DFT results

Crystal	Space group	Theory	Result
Ba1 Fe3 Mn4 O12	Im3̄, #204	PBE+U	total magnetic moment 0.00 μB per formula unit
B1 Be1 H5	P2₁, #4	PBE	net moment 0.00 μB/formula unit
Ir1 Te1 Y1	F4̄3m, #216	r²SCAN	total spin moment 0.00 μB/formula unit
C2 Mg1 Ta1	R3̄m, #166	r²SCAN	net moment 0.00 μB/formula unit
Y6NiSn2	P-62m	r²SCAN	net magnetisation per formula unit 3.56 μ_B
Br5 Rb1 Zr4	P2₁/m, #11	r²SCAN	magnetic moment 0.00 μB per formula unit
spinel Y₂MgSe₄	-	r2SCAN+rVV10	magnetic moment per formula unit 0.00 μB
Au4 La2 O2 Ti1	Pnma, #62	r²SCAN	magnetic moment 0.00 μB per formula unit
Hf1 Rh3	Pm3̄m, #221	HSE06+D3	magnetic moment 0.00 μB/formula unit
Sr4CaCl10	I4/m	r2SCAN+rVV10	magnetic moment 0.00 μB/formula unit
Au2 Na3	P4₂/mnm, #136	r²SCAN	total magnetic moment 0.00 μB/formula unit
Be1 O2 Zn1	I4̄2d, #122	HSE06	net moment per formula unit 0.00 μB